First-principles data

r2SCAN+rVV10 run on BiSCl in P-3m1 finished: exfoliation energy normalised by in-plane area = 13.2 meV Å⁻²
r2SCAN+D4 run on titanium(IV) sulphate in P-3 finished: exfoliation energy normalised by in-plane area = 15.6 meV Å⁻², exfoliation energy excluding the vdW contribution = 5.4 meV Å⁻²
rev-vdW-DF2 run on LiB3O4F2 in P-4 finished: exfoliation energy normalised by in-plane area = 12.3 meV Å⁻²
r2SCAN+D4 run on W3Te2SeS3 in Cm finished: exfoliation energy normalised by in-plane area = 23.1 meV Å⁻²
r2SCAN+rVV10 run on AcCBr in C2/m finished: exfoliation energy normalised by in-plane area = 12.3 meV Å⁻²
r2SCAN+rVV10 run on CrWI6 in R3 finished: exfoliation energy normalised by in-plane area = 14.1 meV Å⁻²
r2SCAN+D4 run on YOBr in P4/nmm, orbitals: Br O Y finished: exfoliation energy normalised by in-plane area = 12.9 meV Å⁻², Br s contribution to the monolayer valence band maximum = 0.0 %, Br p-orbital character of the VBM in the freestanding monolayer = 54 %, O s contribution to the monolayer valence band maximum = 0.0 %, O p-orbital character of the VBM in the freestanding monolayer = 44 %, Y s contribution to the monolayer valence band maximum = 0.0 %
r2SCAN+rVV10 run on lead monoselenide in Cmcm finished: exfoliation energy normalised by in-plane area = 28.9 meV Å⁻², exfoliation energy excluding the vdW contribution = 12.4 meV Å⁻²
r2SCAN+rVV10 run on Mg2(BH4)F3 in R-3, orbitals: B F H Mg finished: exfoliation energy normalised by in-plane area = 4.8 meV Å⁻², B s contribution to the monolayer valence band maximum = 0.0 %, B p-orbital character of the VBM in the freestanding monolayer = 43 %, F s contribution to the monolayer valence band maximum = 0.0 %, F p-orbital character of the VBM in the freestanding monolayer = 0.0 %, H s contribution to the monolayer valence band maximum = 55 %
vdW-DF3-opt2 run on Ac2BiI2 in R-3m finished: exfoliation energy normalised by in-plane area = 12.9 meV Å⁻²
r2SCAN+rVV10 run on bismuth selenide iodide in P3m1 finished: exfoliation energy normalised by in-plane area = 15.1 meV Å⁻²
r2SCAN+D4 run on SbBO3 in R3c finished: exfoliation energy normalised by in-plane area = 26.9 meV Å⁻²
r2SCAN+rVV10 run on brucite MDH finished: exfoliation energy normalised by in-plane area = 35.2 meV Å⁻²
r2SCAN+rVV10 run on PdTe2 in P-3m1 finished: exfoliation energy normalised by in-plane area = 39.0 meV Å⁻²
r2SCAN+rVV10 run on Tl2IBr in Pmma finished: exfoliation energy normalised by in-plane area = 23.6 meV Å⁻²
r2SCAN+rVV10 run on Nd2Te5 in Cmcm finished: exfoliation energy normalised by in-plane area = 21.7 meV Å⁻², exfoliation energy excluding the vdW contribution = 5.4 meV Å⁻²
r2SCAN+rVV10 run on thallium bismuth diselenide in R-3m finished: exfoliation energy normalised by in-plane area = 20.7 meV Å⁻²
r2SCAN+rVV10 run on scandium(III) iodide in R-3 finished: exfoliation energy normalised by in-plane area = 12.5 meV Å⁻²
r2SCAN+rVV10 run on 3R-moly disulfide finished: exfoliation energy normalised by in-plane area = 22.3 meV Å⁻²
r2SCAN+rVV10 run on stannous selenide in P3m1 finished: exfoliation energy normalised by in-plane area = 18.0 meV Å⁻²
r2SCAN+rVV10 run on La2PBr2 in P-3m1 finished: exfoliation energy normalised by in-plane area = 12.7 meV Å⁻², ionisation energy of a free-standing layer = 4.26 eV, net magnetic moment per unit area of a freestanding monolayer = 0 μB per nm², calculated Eg(monolayer) − Eg(bulk) = 0.00 eV, vacuum level difference across the freestanding monolayer = 0.00 eV
r2SCAN+D4 run on 1T-silicon ditelluride in P-3m1 finished: exfoliation energy normalised by in-plane area = 15.7 meV Å⁻², ionisation energy of a free-standing layer = 5.04 eV, net magnetic moment per unit area of a freestanding monolayer = 0 μB per nm², calculated Eg(monolayer) − Eg(bulk) = 0.00 eV, vacuum level difference across the freestanding monolayer = 0.00 eV
r2SCAN+rVV10 run on LuSe3 in Cmcm finished: exfoliation energy normalised by in-plane area = 23.6 meV Å⁻²
r2SCAN+D4 run on Lu(OH)Cl2 in C2/m finished: exfoliation energy normalised by in-plane area = 7.0 meV Å⁻²
optB86b-vdW run on Cu2ZrBr6 in P-3 finished: exfoliation energy normalised by in-plane area = 18.6 meV Å⁻²
r2SCAN+rVV10 run on MnClF in Pmmn finished: exfoliation energy normalised by in-plane area = 12.8 meV Å⁻²